Calculated properties

We ran DFT-PBEsol on AgAu2TlTiS4 [P-42m] and found that its electron effective mass m* is 0.86 m0.
When CaNb(PO₄)₂ [C2/m] is calculated with DFT-r2SCAN, the largest sphere-integrated spin magnetisation is 0.46 μ_B.
When electrons in glaserite-type K₁.₅Na₀.₅SeO₄ [P3̄m1] is calculated with r2SCAN+SOC, the S (900 K, doping 1e+18 cm⁻³) is -564 uV/K, the S (900 K, doping 1e+19 cm⁻³) is -367 uV/K and the S (900 K, doping 1e+20 cm⁻³) is -181 uV/K.
We ran DFT-r2SCAN on Bi₄Rh₆O₁₉ [P1] and found that its E_form is -0.96 eV/atom.
When GaAl2P3 [C2221] is calculated with DFT-r2SCAN, the E_form is -0.67 eV/atom.
We ran r2SCAN+SOC on holes in Sr2Sb2O2Te3 [C2/m] (remark: The undoped crystal's own electrons and holes change the coefficient by 10 μV/K or more up to 10¹⁹ per cm³ at 600 K and up to 10¹⁹ at 900 K, and the second set's often at heavier doping and lower temperature too. Those values hang on the gap, and on giving electrons and holes the same relaxation time. r2SCAN usually makes a gap too narrow. HSE06 gives these bands a gap of 0.53 eV) and found that its S (300 K, doping 1e+18 cm⁻³) is 335 uV/K, its S (300 K, doping 1e+19 cm⁻³) is 161 uV/K and its S (300 K, doping 1e+20 cm⁻³) is 77 uV/K.
When Pd(100) on AlO₂H(100) is calculated with r2SCAN+rVV10 with HSE06 band edges (remark: this method failed a lab check: a barrier's change between two metals on one substrate), the n-type Schottky barrier is 3.86 eV and the p-type Schottky barrier is 3.99 eV.
We ran r2SCAN+U on KMn₅(SeO₃)₆ [C2/c] and found that its average volume per atom is 14.6 Å³ per atom.
When SrPdCu₂Ga [Imm2] is calculated with DFT-r2SCAN, the palladium 4d occupation number per atom is 9.5, the mean energy of the filled palladium 4d states measured from the Fermi level is -3.20 eV, the copper 3d occupation number per atom is 9.8, the mean energy of the filled copper 3d states measured from the Fermi level is -2.94 eV, the gallium 4s occupation number per atom is 1.4 and the mean energy of the filled gallium 4s states measured from the Fermi level is -6.65 eV.
When DyCr₄Al₈ [I4/mmm] is calculated with DFT-r2SCAN, the bulk modulus K is 98 GPa.
When CaZn₂Al₂ [P4/mmm] is calculated with DFT-r2SCAN, the lowest q = 0 optical phonon frequency ν_opt (minus sign if imaginary) is 135.0 cm⁻¹, the phonon-limited in-plane resistivity ρ_ab at 300 K is 7.715 μΩ-cm, the ρ_c (phonon-limited, 300 K) is 11.60 μΩ-cm, the EPC constant λ is 0.285 and the conduction-electron mean free path at 300 K is 16.25 nm.
We ran MS-PBEl on the (100) surface of ThOsSi3 [I4mm] (12.6 Å film) and found that its density of states within about 0.2 eV of the Fermi energy is 0.423 states/eV per atom.
We ran DFT-HSE06 on C₁₄H₁₆N₁₄Zn [C2/m] and found that its theoretical band-gap energy is 4.78 eV.
We ran r2SCAN+SOC on electrons in PbSbF₇ [P1̄] and found that its S (300 K, doping 1e+18 cm⁻³) is -529 uV/K, its S (300 K, doping 1e+19 cm⁻³) is -333 uV/K, its S (300 K, doping 1e+20 cm⁻³) is -156 uV/K and its S (300 K, doping 1e+21 cm⁻³) is -38 uV/K.
We ran DFT-PBEsol on La23AgAl72 [P-6m2] and found that its theoretical band-gap energy is 0.00 eV.
When CaLa₂Se₄ [I4̄2d] is calculated with QSGW, the theoretical band-gap energy is 3.29 eV.
We ran DFT-r2SCAN on Sr2AgSn3 [Pmm2] and found that its d_NN(Ag–Sn) is 2.67 Å, its shortest Sn–Sn bond length is 2.80 Å, its d_NN(Sr–Sn) is 3.51 Å and its d_NN(Sr–Ag) is 3.52 Å.
We ran r2SCAN with HSE06 band edges on F on S's site in BaAg2S2 [P-3m1] (remark: further charges may be stable) and found that its (−/+) charge transition level above the VBM is 1.87 eV and its (−/+) charge transition level below the CBM is 0.10 eV.
When Sr₃BiV₃O₁₂ [C2/m] is calculated with DFT-r2SCAN, the energy spacing of the two uppermost valence bands is 0.01 eV.
We ran r2SCAN+rVV10 on LaAg₂SnSe₄ [P2/m] and found that its real permittivity ε′ at 633 nm is 6.5 and its ε_2 at 633 nm is 6.6.
We ran r2SCAN with HSE06 band edges on Ba_{Hf} in Ba₄Hf₃O₁₀ [I4/mmm] (Wyckoff position 4e at (0, 0, 0.14)) (remark: further charges may be stable) and found that its ZPL energy for electron capture by the 0 charge state is 3.22 eV and its classical barrier for electron capture by multiphonon emission at a center of charge 0 is 0.00 eV.
When the 193Ir Mössbauer spectrum of V₄Ir₅Zn [P4/mmm] is calculated with DFT-r2SCAN, the ⟨δ⟩ relative to Ir metal is 1.03 mm/s.
We ran r2SCAN+U on Cu₂Mn₂O₇ [Fdd2] and found that its energy above the convex hull is 231 meV atom⁻¹ and its mass density is 4.50 g/cm^3.
We ran DFT-r2SCAN on CaLaPdGa [Amm2] and found that its unscreened Drude plasma frequency ħω_p is 3.36 eV, its lowest principal unscreened plasma frequency is 2.88 eV, its lowest plasmon energy is 11.57 eV, its plasmonic quality factor −ε_1/ε_2 at 633 nm is 0.35, its total solar absorptance of an opaque surface is 39 % and its light transmittance τ_v of a 10 nm layer is 33 %.
When RbLiBeH₄ [P2₁/m] is calculated with r2SCAN shifted to the HSE06 gap, the n (λ = 589 nm, E at 36° to a) is 1.69, the refractive index n for 589 nm light polarised at 51° to the c axis is 1.70 and the refractive index along the b axis at 589 nm is 1.72.
We ran DFT-r2SCAN on LuNi₂Ge₂ [I4/mmm] and found that its E_form is -0.65 eV/atom.
When LaCeBr₅ [P2₁/m] is calculated with r2SCAN+U, the energy above the convex hull is 1 meV atom⁻¹ and the mass density is 4.91 g/cm^3.
We ran r2SCAN+SOC on C16H17N3O4 [P-1] and found that its band gap E_g including spin-orbit coupling (r2SCAN) is 1.91 eV.
We ran r2SCAN+U on K₂Co₃(SO₄)₃(OH)₂·2H₂O [Cmc2₁] and found that its energy above the convex hull is 0.0 meV atom⁻¹ and its mass density is 3.09 g/cm^3.
When BaCoSi₂ [Pmmn] is calculated with DFT-r2SCAN, the imaginary dielectric function ε_2 (interband only) at 3 eV is 8.4 and the imaginary dielectric function ε_2 (interband only) at 5 eV is 7.3.
When La₂PdCuO₆ [R3̄] ((0001) in-plane biaxial strain of +2%) is calculated with DFT-PBEsol, the density of states within about 0.2 eV of the Fermi energy is 0.538 states/eV per atom, the strain energy is 7.697 meV atom⁻¹ and the mean in-plane stress σ_∥ (positive = tensile) is 5.232 GPa.
When YZr₂RhPt₂Zn₃ [Amm2] is calculated with DFT-r2SCAN, the total DOS at the Fermi energy calculated with SOC is 0.73 per eV per atom and the atomization energy per atom with SOC is 4.75 eV/atom.